DFT results

* N2NbZr [P4/mmm]: SevenNet-0 (machine-learned potential) volume of the conventional unit cell 47.12 Å³, number of formula units Z 1
* La4S3 [Cmmm]: DFT-r2SCAN volume of the conventional unit cell (Z = 2) 404.2 Å³, volume per atom 28.87 Å³
* antimony arsenide (SbAs) [P2/m]: DFT-PBEsol volume of the conventional unit cell (4 atoms) 103.3 Å³, volume per atom 25.83 Å³
* Bi3SbTe6 [Pm]: rev-vdW-DF2 volume of the conventional unit cell 343.6 Å³, number of formula units Z 1, volume per atom 34.36 Å³
* zinc metagermanate ilmenite: PET-MAD-S 1.6 (machine-learned potential) volume of the conventional unit cell (hexagonal axes, Z = 6) 295.8 Å³
* B2BaGa2O7 [Cmcm]: DFT-r2SCAN volume of the conventional unit cell 596.1 Å³, number of atoms in the cell 48, volume per atom 12.42 Å³
* geikielite (magnesium titanate): r2SCANh volume of the conventional unit cell (hexagonal axes, 30 atoms) 304.5 Å³
* CuKO2Rb4Se [P4/mmm]: MACE-MPA-0 (machine-learned potential) volume of the conventional unit cell 280.8 Å³, number of formula units Z 1